Simulation summary

r2SCAN+SOC predicts that ScAgSe2(001) surface [P212121] (13.1 Å film) has a surface energy γ of 0.5 J m⁻².
r2SCAN gives Ti3BN(10-1) surface [P21/m] a surface energy γ of 2.6 J m⁻².
PBEsol gives the (0001) surface of Ti9C2N4 [P-3c1] a surface energy γ of 2.9 J m⁻².
r2SCAN gives Ruddlesden-Popper K3Cu2F7(101) surface (terminated by a half layer of K over F, K and F) a surface energy γ of 0.5 J m⁻².